DFT results

V2NiCuO7 [#9] was studied in PBEsol, where its unit cell volume (44 atoms) equals 572.2 Å³.
VPbO3 [#123] was studied in r2SCAN, where its unit cell volume (5 atoms) equals 57.62 Å³.
Within r2SCAN+U, Ba3Mo2O18P4 [#2] is found to have a unit cell volume of 786.2 Å³, a number of atoms in the cell of 54 and a volume per atom of 14.56 Å³.
Within PBE, KH4F5 [#121] is found to have a unit cell volume (Z = 2) of 287.2 Å³ and a volume per atom of 14.36 Å³.